According to r2SCAN, Pr₄Si₂O₇Se₃ (No. 141) has an elastic constant C11 of 195 GPa, an elastic constant C12 of 74.3 GPa, an elastic constant C13 of 67.7 GPa, an elastic constant C33 of 189 GPa, an elastic constant C44 of 38.7 GPa and an elastic constant C66 of 57.4 GPa.

According to r2SCAN, NbPd₂Au (No. 59) has an elastic constant C44 of 73.7 GPa, an elastic constant C55 of 55.0 GPa and an elastic constant C66 of 42.9 GPa.